Formula  Symmetry  System  Method  Remark  Result
rhombohedral Ti3As2Te2  R-3m  -  r2SCAN+rVV10  -  energy above competing phases 31 meV/atom; states at Fermi level 0.53 per eV per atom
tetragonal SrInSn2  I4/mcm  -  r2SCAN+rVV10  -  density 6.36 g/cm³; energy above competing phases 48 meV/atom; cohesive energy 3.32 eV/atom; states at Fermi level 0.39 per eV per atom
KOH·4H2O  P1  -  r2SCAN+rVV10  -  density 1.74 g/cm³; energy above competing phases 22 meV/atom; cohesive energy 3.57 eV/atom
rhombohedral TiMnCo3SnSb  R3m  -  r²SCAN  -  volume 15 Å³ per atom
orthorhombic In2IBr  Pmma  -  DD-RSH-CAM with spin-orbit coupling  -  computed band gap 1.5 eV
Pr4Zn2P2O5  Cmce  -  r²SCAN  4f levels left out  computed band gap 1.2 eV
trigonal PtRh  P-3m1  -  r²SCAN  -  density of states within about 0.2 eV of the Fermi level 1.704 states/eV per atom; mean Fermi velocity 3.347 10⁵ m/s; Drude plasma energy (mean over directions) 7.027 eV; Drude plasma energy (in the basal plane) 7.433 eV; Drude plasma energy (along c) 6.136 eV; resistivity times mean free path, ρλ (mean over directions) 5.040 10⁻¹⁶ Ω m²
2H-WTe2  P63/mmc  sheet, 1 layer  vdW-DF-cx  -  cleavage energy 0.4 J/m²
trigonal ScZrInN  P-3m1  -  r²SCAN  -  volume 17 Å³ per atom
hexagonal AuTl  P63/mmc  -  r²SCAN  -  density 13.76 g/cm³; cohesive energy 2.74 eV/atom; states at Fermi level 0.47 per eV per atom
trigonal Eu3Cu2Zn2P4  P-3m1  -  r²SCAN  -  magnetic moment 1.9 μB per atom
orthorhombic RbLaHfZrO6  Amm2  m/n superlattice, m = 2, n = 2  PBEsol  -  hole mass (harmonic mean over directions) 1.429 m_e